DFT results

When Cd2SeTe [P-3m1] is calculated with r²SCAN, the conventional cell volume is 306.4 Å³, the number of atoms in the cell is 12 and the volume per atom is 25.54 Å³.
We ran GGA-PBE on Al4AsN3 [P-43m] and found that its conventional cell volume (Z = 1) is 106.9 Å³ and its volume per atom is 13.37 Å³.
We ran PET-OMat-S (machine-learned potential) on CsCdSbCl6 [P312] and found that its conventional cell volume (9 atoms) is 330.8 Å³.
When Na2Ca5I12 [P-1] is calculated with r²SCAN, the conventional cell volume (Z = 1) is 785.1 Å³ and the volume per atom is 41.32 Å³.
When CaLa3Pd2Zn4 [C2] is calculated with SG4, the conventional cell volume is 438.8 Å³ and the number of atoms in the cell is 20.
When chalcopyrite magnesium silicon phosphide [I-42d] is calculated with GGA-PBEsol, the conventional cell volume is 331.4 Å³, the number of atoms in the cell is 16 and the volume per atom is 20.71 Å³.
When VNi6Cd [P4/mmm] is calculated with r2SCAN+rVV10, the conventional cell volume (8 atoms) is 92.01 Å³.
When iron aluminum oxide (FeAl31O48) [R3] is calculated with PBE0, the conventional cell volume (hexagonal axes) is 2042 Å³ and the number of formula units Z is 3.
We ran LDA on Zn2SnSiO6 [R3] and found that its conventional cell volume (hexagonal axes) is 285.8 Å³ and its number of atoms in the cell is 30.
When Co5Ag2Cu [P3m1] is calculated with MACE-MPA-0 (machine-learned potential), the conventional cell volume is 104.2 Å³ and the number of atoms in the cell is 8.
We ran HSEsol on calcium gold indium sulfide (CaAu2InS4) [I-42m] and found that its conventional cell volume is 338.0 Å³ and its number of atoms in the cell is 16.
We ran r2SCAN+U on iron indium fluoride (FeInF6) [R-3] and found that its conventional cell volume (hexagonal axes, Z = 3) is 325.4 Å³.
When In2AgSn2 intermetallic [P-3m1] is calculated with r²SCAN, the conventional cell volume is 133.1 Å³ and the number of atoms in the cell is 5.
We ran r²SCAN on Hf2Ag [I4/mmm] and found that its conventional cell volume is 122.7 Å³, its number of atoms in the cell is 6 and its volume per atom is 20.45 Å³.
When Ba2PdPtGe6 [Amm2] is calculated with HSE, the conventional cell volume is 431.7 Å³ and the number of formula units Z is 2.
We ran r²SCAN on fluorite-type platinum dialuminide and found that its conventional cell volume is 205.2 Å³ and its number of formula units Z is 4.